First-principles data

HgZn4Te5 (Imm2); r2SCAN+rVV10; cell volume 586.0 Å³; number of formula units Z 2
KThP3O10 (P212121); r²SCAN; cell volume (Z = 4) 847.8 Å³
B1 calcium selenide; PW91; cell volume (Z = 4) 211.6 Å³
MoPd3Pt12 (P4/mmm); r²SCAN; cell volume 242.7 Å³; number of atoms in the cell 16
GaAl4Sb5 (Cm); r²SCAN; cell volume 587.0 Å³; number of formula units Z 2; volume per atom 29.35 Å³
cadmium phosphide (Pn-3m, No. 224); PET-OMat-S (machine-learned potential); cell volume 247.2 Å³; number of atoms in the cell 10
L12-ordered Ni3Co; HSE12; cell volume (Z = 1) 44.58 Å³; volume per atom 11.15 Å³
CaMgAg (I4mm); LDA; cell volume 135.2 Å³; number of atoms in the cell 6
Y2Pd2Pb (P4/mbm, No. 127); PET-OMat-S (machine-learned potential); cell volume (Z = 2) 228.5 Å³; volume per atom 22.85 Å³
Mo3As (Pm-3n, No. 223); r²SCAN; cell volume (8 atoms) 120.6 Å³
CdLu2SiO6 (R-3, No. 148); r²SCAN; cell volume (hexagonal axes) 344.8 Å³; number of formula units Z 3
TiCu (P3m1, No. 156); EAM (force field); cell volume 152.9 Å³; number of formula units Z 5
MgTiNiCu (F-43m, No. 216); MACE-MPA-0 (machine-learned potential); cell volume (16 atoms) 228.7 Å³
marcasite-type iron diphosphide (Pnnm, No. 58); PBEsol; cell volume (Z = 2) 73.81 Å³
bcc silicon; SCC-DFTB (tight binding); cell volume 33.30 Å³; number of atoms in the cell 2
TlHgInBr5Cl (P1, No. 1); PBEsol; cell volume 299.3 Å³; number of atoms in the cell 9; volume per atom 33.25 Å³
Mg2Y3In (P-3m1); r2SCAN+D3(BJ)-ATM; cell volume 159.9 Å³; number of atoms in the cell 6
K2TlLi3I3Br3 (Cm); PBEsol; cell volume 720.1 Å³; number of atoms in the cell 24; volume per atom 30.00 Å³
ordered CdSe0.5Te0.5 (P-4m2, No. 115); Stillinger-Weber (force field); cell volume (4 atoms) 122.9 Å³
RuZnGa2 (P4/mmm, No. 123); GAM; cell volume (4 atoms) 57.55 Å³; volume per atom 14.39 Å³
ordered Hf0.5Zr0.5GeO4 (I-4m2, No. 119); LDA; cell volume (24 atoms) 274.1 Å³
vacancy-ordered double perovskite rubidium hexachlorostannate; PBEsol; cell volume (36 atoms) 1027 Å³
tungsten triselenide (P4/nmm, No. 129); SevenNet-l3i5 (machine-learned potential); cell volume (8 atoms) 299.2 Å³
SrCa2Ga4O9 (R32, No. 155); PBEsol; cell volume (hexagonal axes) 557.0 Å³; number of formula units Z 3
In6TeSe2S3 (P3m1, No. 156); optPBE-vdW; cell volume 367.4 Å³; number of atoms in the cell 12; volume per atom 30.62 Å³
Ta6GaSn (Pm-3, No. 200); r²SCAN; cell volume 143.3 Å³; number of atoms in the cell 8; volume per atom 17.91 Å³
SnGeTe2 (R3m, No. 160); rev-vdW-DF2; cell volume (hexagonal axes) 373.1 Å³; number of formula units Z 3
ScReSi (Pnma, No. 62); r²SCAN; cell volume 191.3 Å³; number of formula units Z 4
La2Al2Si3 (C2/m, No. 12); r²SCAN; cell volume (Z = 4) 649.3 Å³; volume per atom 23.19 Å³
fcc aluminum; r2SCANh; cell volume (4 atoms) 63.28 Å³; volume per atom 15.82 Å³
UNi5Al2 (I4/mmm, No. 139); PBEsol; cell volume 203.0 Å³; number of atoms in the cell 16
ordered Ta0.5Nb0.5P (Imm2, No. 44); SevenNet-l3i5+D3(BJ) (machine-learned potential); cell volume (8 atoms) 124.3 Å³